Q: What does HSE06 hybrid DFT give for half-Heusler TiPtSn(110) surface (TiPtSn-terminated, with TiPtSn beneath, from the bulk band edges)?
A: The valence band maximum below the vacuum level is 4.87 eV.

Q: What does r²SCAN+D3(BJ) give for a sheet of LiScI4 (C2/m) (2 layers)?
A: The valence band maximum below the vacuum level is 6.40 eV.

Task: estimate the HSE06 hybrid DFT result for monoclinic Ag2CdSiSe2S2(110) surface (C2, No. 5) (terminated by half a layer of Cd, with Se beneath, from the bulk band edges).
Answer: valence band maximum below the vacuum level 5.92 eV

Task: estimate the r2SCAN meta-GGA result for triclinic RuSi4P4(101) surface (P1, No. 1) (P-terminated, with P and Si beneath, from the bulk band edges).
Answer: valence band maximum below the vacuum level 5.61 eV